AuZr2N (Cmcm) by r²SCAN => CIELAB lightness 79, color coordinate a* -2, b* 10, C*_ab 10